Computed values

With r2SCAN+rVV10 with HSE06 band edges, we obtain for MgSe₂(110) covered by ScTaO₄(110) a valence-band offset (ScTaO₄ minus MgSe₂) of -2.45 eV and a conduction-band offset (ScTaO₄ minus MgSe₂) of 0.678 eV.

Calculations on Cl on the O site (Cl_O) in ScAu₃O₆ in P1̄ (Wyck. 2i, x/a = 0.24, y/b = 0.69, z/c = 0.15) with r2SCAN with HSE06 band edges yield a zero-phonon line for hole capture in charge state 0 of 1.72 eV, a Franck–Condon relaxation energy on hole trapping by the 0 charge state of 0.33 eV, a mean phonon energy of the q → q + 1 hole-capture transition with q = 0 of 58 meV and an emission peak energy for radiative hole capture in charge state 0 of 1.39 eV.

With HSE06 + spin-orbit coupling, we obtain for Mo₃KS₃ in P6₃/m an a-axis Seebeck coefficient αa (undoped, T = 300 K) of 34 μV K⁻¹, an a-axis Seebeck coefficient αa (undoped, T = 600 K) of 33 μV K⁻¹, an a-axis Seebeck coefficient αa (undoped, T = 900 K) of 9 μV K⁻¹, an intrinsic Scc(300 K) of 0 μV K⁻¹, an intrinsic Scc(600 K) of -2 μV K⁻¹ and an intrinsic Scc(900 K) of -2 μV K⁻¹.

Calculations on Na4NpO5 in I4/m with r2SCAN+rVV10 yield a net magnetization of 0.00 μB per atom.

With r²SCAN, we obtain for HfZrMnCo in F-43m a net magnetization of 0.00 μB per atom.

With r²SCAN, we obtain for Bi₂NaSb₃O₁₁ in Pn3̄ an unsigned quadrupole coupling constant (QCC) of Bi of 737 MHz, a highest zero-field quadrupole resonance frequency of the Bi nuclei of 123 MHz, a principal component of the electric field gradient at the antimony site of 4.15 ×10²¹ V/m², an EFG asymmetry (Sb) of 0.67, an unsigned quadrupole coupling constant (QCC) of Sb of 54.5 MHz and a highest zero-field quadrupole resonance frequency of the Sb nuclei of 15.2 MHz.

Calculations on LuMoO4 in C2/c with Boltzmann equation in r2SCAN (remark: without scattering by spins) yield an anisotropy factor κ_lat(max)/κ_lat(min) at T = 300 K from the BTE with the r2SCAN meta-GGA of 1.27, a lowest principal lattice thermal conductivity at 300 K from the phonon Boltzmann equation with r2SCAN force constants of 4.50 W m-1 K-1 and an average lattice thermal conductivity at 300 K (r2SCAN) of 5.17 W m-1 K-1.

Calculations on a (311̄) slab of Hf₂Y₂N₃ in C2/m (Hf-terminated, with Y₂N₃ beneath) with r²SCAN yield a shift of the outer Hf atoms toward the vacuum, relative to the slab midplane of -0.15 Å.

Calculations on Tl2Cu2Zr3S8 in C2/m with r2SCAN shifted to the HSE06 gap yield a RI (long-wavelength limit) of 2.84, an ion-clamped dielectric constant of 8.07, a n(589 nm) of 3.27, a birefringence Δn at long wavelengths of 0.275, a 589 nm birefringence of 0.366 and a direct absorption edge (α = 1 μm⁻¹) of 1.82 eV.

Calculations on RhIrMnV in Pmmm (biaxially strained by +4.5% in the (001) plane) with GGA-PBEsol (remark: doubtful) yield an element-resolved orbital moment for the most magnetic element of 0.032 Bohr magnetons, a strain energy per atom of 58.65 meV/atom and an average in-plane stress (σxx + σyy)/2 (tensile > 0) of 14.60 GPa.

Calculations on a (100) slab of C15 Rh₂Sr (terminated by half a layer of Sr, with 2 Rh beneath) with r²SCAN yield a half the trace of the surface stress tensor (tensile positive) of 1.1 N/m.

Calculations on Sn₅Al₂Ba₅ in C2/m with r²SCAN yield a shortest Al–Sn bond length of 2.69 Å, a minimum Sn–Sn interatomic distance of 3.32 Å, a shortest Ba–Al bond length of 3.59 Å and a shortest Ba–Sn bond length of 3.60 Å.

With r²SCAN, we obtain for Nb₂Ta₂Ca₃O₈F₂ in P2₁/m an elastic shear modulus of 80 GPa and an elastic modulus (E) of 204 GPa.

Calculations on a vacant S site (Va_S) in ZnMg₂Se₂S in Cmc2₁ (growth conditions giving the lowest defect formation energy) with r2SCAN with HSE06 band edges yield a defect formation energy at the valence band maximum (q = +2) of -1.23 eV, a defect formation energy at the valence band maximum (q = +1) of 0.67 eV, a defect formation energy at the valence band maximum (q = 0) of 2.23 eV, a defect formation energy at the valence band maximum (q = -1) of 5.57 eV and a defect formation energy at the valence band maximum (q = -2) of 9.14 eV.

With r²SCAN, we obtain for a (010) slab of HfNb₈WC₈H₂ in Cm a molecular NH₃ adsorption energy (DFT, r2SCAN) of -1.06 eV.

With r2SCAN+rVV10 with HSE06 band edges, we obtain for NaF(100) covered by AlN(101̄0) a valence-band offset (AlN minus NaF) of 4.72 eV and a conduction-band offset (AlN minus NaF) of 1.53 eV.